Simulation summary

Q: What does r2SCAN+rVV10 give for cubic Pb<sub>2</sub>PoTe in Fd-3m, #227?
A: The total spin moment is 0.00 μB/formula unit.

Task: estimate the r2SCAN+U result for cubic Li<sub>4</sub>CrCl<sub>6</sub>F in F-43m, #216.
Answer: magnetic moment per formula unit 0.00 μB

Q: What does r2SCANh give for hexagonal LiBeSb in P6<sub>3</sub>mc, #186?
A: The magnetic moment is 0.00 μB/formula unit.

Q: What does r2SCAN+rVV10 give for CuTeI in P41?
A: The magnetic moment per formula unit is 0.00 μB.

Task: estimate the r2SCANh result for monoclinic LiSr<sub>3</sub>AlSb<sub>2</sub>Se<sub>2</sub> in P2/m, #10.
Answer: net moment per formula unit 0.00 μB

Task: estimate the SOGGA result for tetragonal PdCoSn in P4/nmm, #129 (remark: other calculations of this phase find no net moment).
Answer: net moment 0.88 μB/formula unit

Q: What does r2SCAN give for orthorhombic Rb<sub>5</sub>Lu(O<sub>2</sub>)<sub>4</sub> in I222, #23?
A: The total spin moment is 0.00 μB/formula unit.

Task: estimate the PBEsol result for triclinic Fe<sub>4</sub>GaZn in P-1, #2 (remark: another spin order may be lower).
Answer: net magnetic moment 8.77 μB per formula unit